Calculated properties

1. CaLa2Te4 (I-42d): r2SCAN+rVV10 me* 0.60 m_0
2. c-BN, (111) in-plane biaxial strain of +0.5%: PBEsol me* 0.38 m_0